formula	space group	method	remark	result
SrV₂B₂O₇	R32	r2SCAN	-	net magnetic moment 0.00 μB per formula unit
Tl₂VCS	P-6m2	PBEsol	another spin order may be lower	total spin moment 0.90 μB per formula unit
CrV₂O₅	Cmcm	r2SCAN	-	magnetic moment 6.0 μB/formula unit
V12Fe5B2	Cmmm	PBEsol	the magnetic order is undecided	magnetic moment per formula unit 2.00 μB
Cs₃RbTe₆	Pm	r2SCAN	-	total magnetic moment 0.00 μB/formula unit
Ba2SbVO6	Pm	r2SCAN	doubtful: the k-mesh, or the interpolation on it, may be too coarse; another spin order may be lower	total spin moment 0.75 μB/formula unit
OsCl₄	Cmmm	HSE06	-	net moment per formula unit 0.00 μB
tetragonal AgGaS₂	-	PBEsol	-	total magnetic moment 0.00 μB per formula unit